DFT results

| crystal | symmetry | case | theory | remark | S (900 K, doping 1e+18 cm⁻³) [uV/K] | S (900 K, doping 1e+19 cm⁻³) [uV/K] | S (900 K, doping 1e+20 cm⁻³) [uV/K] | S (900 K, doping 1e+21 cm⁻³) [uV/K] |
|---|---|---|---|---|---|---|---|---|
| antiperovskite Sr3SbN | Pm-3m | holes | r2SCAN with spin–orbit coupling | The undoped crystal's own electrons and holes change the coefficient by 10 μV/K or more up to 10¹⁸ per cm³ at 600 K and up to 10¹⁹ at 900 K, and the second set's often at heavier doping and lower temperature too. Those values, of which some even have their sign reversed, hang on the gap, and on giving electrons and holes the same relaxation time. r2SCAN usually makes a gap too narrow. HSE06 gives these bands a gap of 0.86 eV | -18 | 323 | 243 | 115 |
| WMoSe₃S | P6̄m2 | mobile electrons | r2SCAN with spin–orbit coupling | The undoped crystal's own electrons and holes change the coefficient by 10 μV/K or more up to 10¹⁸ per cm³ at 600 K and up to 10¹⁹ at 900 K, and the second set's often at heavier doping and lower temperature too. Those values hang on the gap, and on giving electrons and holes the same relaxation time. r2SCAN usually makes a gap too narrow. HSE06 gives these bands a gap of 0.79 eV | -200 | -327 | -167 | -93 |